compound & symmetry & system & theory & remark & result \\
\hline
Au9 Pd1 Pt2 & P4/mmm, #123 & copper at the gold position (Cu_Au) (site 2 of 4), 1 in 18 & GGA-PBEsol & - & substitution energy -0.14 eV \\
V4Mn3Ni & Pmmm & - & r²SCAN & - & first-neighbor distance r(V–Ni) 2.53 angstrom; first-neighbor distance r(V–Mn) 2.54 angstrom \\
AlSiOx glass (Al:Si = 54:46) & - & - & r2SCAN+rVV10 & a learned potential made the glass; this method failed its lab check; its conductivities tend to be low & Allen-Feldman thermal conductivity at 600 K 1.29 W/(m·K) \\
Al1 Ga1 O6 Te1 & P4_2nm, #102 & - & HSE06 & - & high-frequency dielectric constant 3.66; optical index n 1.91; optical birefringence 0.079; sub-gap reflectivity R 0.098; electronic polarizability αe 10.1 Å³ per formula unit \\